Simulation summary

evGW0@r2SCAN run on alpha-bismuth trioxide (P2₁/c), -2% uniaxial strain along [100] finished: computed energy band gap = 3.33 eV; vs lab value: unstrained Bi2O3 (P21/c): band gap 2.8 eV (approximate)
r2SCAN run on Tl₄NpO₅ (thallium neptunium oxide) (I4/m) finished: computed energy band gap = 1.72 eV
HSE06+D3 run on NaInBr₂ (sodium indium bromide) (I4₁/amd) finished: computed energy band gap = 2.25 eV
r2SCAN run on FeCo₂Si (iron cobalt silicide) (P4/mmm) finished: computed energy band gap = 0.00 eV
HSE06 run on BeAl₂Se₄ (beryllium aluminum selenide) (I-4) finished: computed energy band gap = 3.36 eV
HSE06 run on C₂₀H₁₂Cl₂N₂ (P-1) finished: computed energy band gap = 3.27 eV
r2SCAN run on K₂Li₂ZrS₄ (potassium lithium zirconium sulfide) (C2/m) finished: computed energy band gap = 1.65 eV
r2SCAN run on Ni₁₂Zn₃Ge (nickel zinc germanide) (Im-3m) finished: computed energy band gap = 0.00 eV
HSE06 run on Na₄AlV₃O₈ (sodium aluminum vanadium oxide) (C2/m) finished: computed energy band gap = 2.65 eV
HSE06 run on Lu₃Au₃Sb₄ (lutetium gold antimonide) (I-43d) finished: computed energy band gap = 0.98 eV
HISS+SOC run on lithium hexafluorohafnate (P-31m), at 6 GPa finished: computed energy band gap = 11.11 eV
HSE06 run on CsLa₂SbS₂ (P-3m1) finished: computed energy band gap = 0.99 eV